At the r2SCAN+rVV10 level, AgBiNiTe3 (space group Pnma) shows a calculated band gap in the presence of spin-orbit coupling of 0.00 eV.
According to PET-OMat-S (machine-learned potential), trigonal GaIn$_3$NAs$_3$ (space group P3m1, #156) has a heat of formation of -0.05 eV/atom.
According to DFT (r2SCAN), rhombohedral ZnCdSeS (space group R3m, #160) has a net magnetic moment μ of 0.00 μB/atom.
At the DFT (r2SCAN) level, a neutral vacancy on the Cl sublattice (V$_{Cl}$) in triclinic In$_2$CuSe$_3$Cl (space group P1, #1) (simulation box of 35 atoms) shows an average nearest-neighbor outward relaxation at the defect site of -0.695 angstrom and a maximum atomic displacement in the host lattice of 0.743 angstrom.
According to r2SCAN+rVV10, monoclinic C$_{17}$H$_{11}$CoN$_3$O$_4$ (space group Pc, #7) has a main component V$_{zz}$ of the EFG tensor at Co of -12.7 ×10²¹ V/m², an EFG asymmetry parameter η at the Co site of 0.80, a modulus of the cobalt nuclear quadrupole coupling e²Qq/h of 129 MHz and a highest-frequency Co NQR line of 25.7 MHz.
According to DFT (r2SCAN), Ti8Bi9 (space group P4/nmm) has a ⟨V$_{Bader}$⟩(Ti) of 13.2 Å^3 and a ⟨V$_{Bader}$⟩(Bi) of 32.0 Å^3.
According to r2SCAN+rVV10, cubic mercury polonide (HgPo) (space group Fm$\bar{3}$m, #225) has a mercury 5d density of states at the Fermi energy per eV per mercury atom of 0.064 and a polonium 6p density of states at the Fermi energy per eV per polonium atom of 0.96.
According to DFT (r2SCAN), orthorhombic Y$_2$Ba$_3$H$_2$O$_5$ (space group Imm2, #44) has a shear modulus μ of 33.2 GPa, an E of 85.6 GPa, a Poisson's ratio σ of 0.29, a crystal density of 5.01 g/cm^3, a bulk modulus of 65.1 GPa and an A$_U$ of 0.46.
At the hybrid DFT (HSE06) level, cubic AlFrO$_2$ (space group Fd$\bar{3}$m, #227) shows a CBM effective mass of 0.27 m_e.
According to DFT (r2SCAN), tetragonal SnLa$_2$Ca (space group P4/mmm, #123) has a 400–700 nm absorption cross section per volume of a sphere in water in the small-particle limit of 20 μm²/μm³ and a 700–1350 nm absorption cross section per volume of a sphere in water in the small-particle limit of 6.2 μm²/μm³.
At the DFT-PBEsol level, neutral interstitial Cu (Cu$_{i}$) in trigonal In$_3$As$_2$Sb (space group P$\bar{3}$m1, #164) (supercell size: 24 atoms, reference: pure elements) shows an energy of formation of -0.03 eV.
According to DFT (r2SCAN), TlNO3-II (space group P31) has a formation energy relative to the convex hull of 0.0 meV/atom, a cohesive energy of the solid of 3.67 eV/atom, a crystal density of 5.87 g/cm^3 and an E$_{form}$ (SOC) of -0.553 eV/atom. As measured, TlNO3 (III, Pnma) has a density of 5.556 g/cm³ (single crystal). As measured, TlNO3 (Pnma) has a formation enthalpy of -242.6 kJ/mol, or -0.5029 eV/atom (298.15 K).